Computed values

formula  method  remark  high-frequency dielectric constant ε∞  static relative permittivity
melt-quenched amorphous InGaSnOx (In:Ga:Sn = 46:37:17)  r²SCAN+rVV10  a learned potential made the glass  4.16  15.3
melt-quenched amorphous Hf0.8Lu0.12Ti0.08O1.94  r²SCAN+rVV10  a learned potential made the glass  4.54  21.9
melt-quenched amorphous In0.5Al0.27Sn0.23O1.61  r²SCAN+rVV10  a learned potential made the glass  3.97  15.0
melt-quenched amorphous Se0.4Ge0.38Te0.22  r²SCAN+rVV10  a learned potential made the glass  10.1  17.6